DFT results

PBEsol+DMFT gives ScNbMnFe [F-43m] a γ<sub>el</sub> of 20.540 mJ/(mol K²).